Simulation summary

Task: estimate the HSE06 result for rhombohedral Ge4S2SeTe (R3m, #160) (remark: doubtful: the cell's symmetry or starting geometry may have kept it from a lower structure).
Answer: calculated VBM–CBM gap 0.2 eV

Task: estimate the PBEsol result for cubic La3ZrO (Pm-3m, #221).
Answer: calculated VBM–CBM gap 0.0 eV

Q: What does r2SCAN give for tetragonal LaAg2F8 (I422, #97)?
A: The mass density is 4.77 g/cm^3.

Q: What does r2SCAN+U shifted to the HSE06 gap give for monoclinic VAs3O9 (Cc, #9)?
A: The direct absorption onset at α = 1 μm⁻¹ is 3.62 eV, the calculated absorption edge offset above E_g is 0.24 eV, the direct absorption onset at α = 10 μm⁻¹ is 5.55 eV, the 589 nm absorption coefficient due to k-conserving transitions is 0.00 per μm and the photovoltaic efficiency limit of a 0.5 μm film from direct optical transitions is 0.6 %.

Q: What does r2SCAN+rVV10 give for tetragonal Ga2GeSb (I-42d, #122)?
A: The absorptive part of the interband relative permittivity at 0.5 eV is 7.5, the absorptive part of the interband relative permittivity at 0.75 eV is 3.8, the absorptive part of the interband relative permittivity at 1 eV is 7.7, the absorptive part of the interband relative permittivity at 1.25 eV is 9.6, the absorptive part of the interband relative permittivity at 1.5 eV is 7.1 and the absorptive part of the interband relative permittivity at 2 eV is 2.9.

Q: What does r2SCAN give for a (023)-oriented surface of triclinic Pd13Ge2 (P-1, #2) (top layer Pd13Ge2, then Pd13Ge2)?
A: The average surface stress (f_xx + f_yy)/2 (positive in tension) is 2.2 N/m.

Task: estimate the r2SCAN result for orthorhombic MgScO(BO3) (Pnma, #62).
Answer: density-of-states mass of conduction electrons 4.0 m_0, effective density of states in the conduction band at 300 K 2e+20 cm^-3, energy separation to the next conduction band 0.00 eV, effective mass of a hole (m*_h) 3.8 m_0, hole DOS mass m_dh 6.1 m_0 and VB effective density of states at 300 K 3.8e+20 cm^-3

Q: What does r2SCAN with HSE06 band edges give for a Si dopant on an As site in orthorhombic FeAs4 (C222_1, #20) (site 8c at 0.22 0.48 0.7, in the growth that favours it most)?
A: The formation energy (charge 0, Fermi level at VBM) is 1.08 eV and the formation energy (charge -1, Fermi level at VBM) is 1.10 eV.

Q: What does HSE06 give for rhombohedral Sc7Cl12 (R3, #146)?
A: The calculated VBM–CBM gap is 1.4 eV.

Q: What does r2SCAN+D3(BJ) give for Zr2TiSSe5 (Cm)?
A: The unit cell dimension a is 13.77 Å, the lattice parameter b is 3.690 Å, the unit cell dimension c is 8.798 Å, the mass density is 5.076 g/cm^3, the mean nearest-neighbour (NN) spacing is 2.575 Å and the conventional unit-cell parameter β is 105.9 degrees.

Task: estimate the r2SCAN+rVV10 result for monoclinic Cs2(SH)I (P2_1/m, #11).
Answer: electric field gradient V_zz at H 2.21 ×10²¹ V/m², η_Q(H) 0.02, magnitude of the H quadrupole coupling constant 0.153 MHz, position of the highest-frequency peak in the hydrogen NQR spectrum 0.115 MHz, electric field gradient V_zz at S 18.6 ×10²¹ V/m² and η_Q(S) 0.01

Task: estimate the r2SCAN+SOC result for holes in triclinic CuP10 (P-1, #2) (remark: The undoped crystal's own electrons and holes change the coefficient by 10 μV/K or more up to 10¹⁸ per cm³ at 900 K, and the second set's often at heavier doping and lower temperature too. Those values hang on the gap, and on giving electrons and holes the same relaxation time. r2SCAN usually makes a gap too narrow. HSE06 gives these bands a gap of 1.67 eV).
Answer: S at carrier concentration 1e+18 cm⁻³ and T = 900 K 535 μV K⁻¹, S at carrier concentration 1e+19 cm⁻³ and T = 900 K 488 μV K⁻¹, S at carrier concentration 1e+20 cm⁻³ and T = 900 K 290 μV K⁻¹ and S at carrier concentration 1e+21 cm⁻³ and T = 900 K 85 μV K⁻¹

Q: What does r2SCAN with HSE06 band edges give for a Be self-interstitial in wurtzite BeTe (P6_3mc, #186) (in the growth that favours it most)?
A: The formation energy (charge -4, Fermi level at VBM) is 15.46 eV.

Task: estimate the vdW-DF-cx result for W3S2Se2Te2 (P3m1) (-2% biaxial strain in the (0001) plane).
Answer: cell volume per atom 21 A^3/atom

Task: estimate the PBEsol result for Co2Pd2Mn (I4mm).
Answer: mass density 10.09 g/cm^3, mean nearest-neighbour (NN) spacing 2.504 Å, unit cell dimension a 2.703 Å, unit cell dimension c 17.37 Å and mean Mn-site bond distance (CN = 12) 2.620 Å

Task: estimate the sX-LDA result for a (100)-oriented surface of monoclinic Sr4SbBr5 (C2/m, #12) (9.2 Å film).
Answer: calculated VBM–CBM gap 1.9 eV

Task: estimate the r2SCAN+U result for hexagonal Ba2CrNbO6 (P6_3/mmc, #194).
Answer: average linear thermal expansion coefficient at 300 K 9.4 ×10⁻⁶ K⁻¹, mean coefficient of linear thermal expansion from 300 to 1000 K 10.5 ×10⁻⁶ K⁻¹, fully quasi-harmonic thermal expansion coefficient at 300 K 9.8 ×10⁻⁶ K⁻¹, average Gruneisen parameter at 300 K 1.66, thermal pressure coefficient at 300 K 4.1 MPa/K and zero-point lattice expansion ΔV/V 0.65 % of volume

Task: estimate the r2SCAN result for hexagonal W2RuN (P6_3/mmc, #194).
Answer: cell volume per atom 13 A^3/atom

Q: What does r2SCAN+rVV10 give for Fm-3m Cu(110) on P-4m2 InGaAs2(100) [zincblende (110)] (remark: this method failed a lab check: work of separation)?
A: The ideal work of separation is 1.73 J/m^2.

Task: estimate the vdW-DF2 result for the (001) surface of Ni6Cu5Al (Immm) (5.3 Å film) (remark: doubtful: it includes the strain energy of another functional's geometry).
Answer: E_surf 1.3 J/m^2

Task: estimate the r2SCAN+U result for BaNi4O8 (R-3m).
Answer: thermal expansion coefficient along the a axis at 300 K 5.3 ×10⁻⁶ K⁻¹, axial thermal expansivity (1/b)(db/dT) at 300 K 5.3 ×10⁻⁶ K⁻¹ and coefficient of thermal expansion (CTE) in the c direction at 300 K 7.3 ×10⁻⁶ K⁻¹

Q: What does r2SCAN give for triclinic Ba3Pb2SbO9 (P-1, #2)?
A: The avg. Bader vol. (Ba) is 23.2 Å^3, the avg. Bader vol. (Pb) is 14.3 Å^3, the avg. Bader vol. (Sb) is 9.2 Å^3 and the avg. Bader vol. (O) is 14.0 Å^3.

Q: What does r2SCAN give for triclinic Ag6ZnSb (P-1, #2)?
A: The enthalpy of formation is 0.1 eV/atom.

Q: What does r2SCAN give for tetragonal Ti3TaPd2 (P4/mmm, #123)?
A: The D(E_F) is 0.96 per eV per atom.

Q: What does r2SCAN give for Ti2MoSi (P4/mmm)?
A: The volume-normalized absorption cross section of a small nanosphere in water (400–700 nm) is 9.4 μm²/μm³ and the volume-normalized absorption cross section of a small nanosphere in water (700–1350 nm) is 3.9 μm²/μm³.

Q: What does r2SCAN give for hexagonal NiPtZn3Sn2 (P6_3/mmc, #194)?
A: The elastic stiffness constant C11 is 166 GPa, the elastic stiffness constant C12 is 93.5 GPa, the elastic stiffness constant C13 is 82.0 GPa, the elastic stiffness constant C33 is 219 GPa and the elastic stiffness constant C44 is 53.2 GPa.

Q: What does r2SCAN+rVV10 give for rhombohedral Ca3Y3MgSe8 (R-3m, #166)?
A: The bare plasma frequency ω_pl is 2.53 eV, the root mean square (RMS) electron velocity on the Fermi surface is 5.51 ×10⁵ m/s, the figure of merit ρ_0λ is 42.6 ×10⁻¹⁶ Ω m², the plasma frequency along the direction where it is lowest is 2.42 eV, the plasma frequency along the direction where it is highest is 2.58 eV and the ρ × λ (best axis) is 41.6 ×10⁻¹⁶ Ω m².

Task: estimate the r2SCAN result for tetragonal In2TeS4 (I4/m, #87).
Answer: mass density 4.31 g/cm^3, E_compound − E_competing phases 47 meV atom⁻¹ and cohesive energy per atom 3.20 eV/atom

Q: What does r2SCAN give for tetragonal La2AuIn8 (P4/mmm, #123)?
A: The bulk elastic modulus is 58 GPa.

Task: estimate the PBEsol result for rhombohedral RbMg4P2Bi (R-3m, #166).
Answer: conduction-band effective mass 0.11 m_0

Q: What does rVV10 give for monoclinic Si2H2Cl4 (P2_1/c, #14) (at 6 GPa)?
A: The cell volume per atom is 17 A^3/atom.

Task: estimate the r2SCAN result for tetragonal YTi2Ru3 (P4/mmm, #123).
Answer: absorptive part of the interband relative permittivity at 3 eV 26 and absorptive part of the interband relative permittivity at 5 eV 12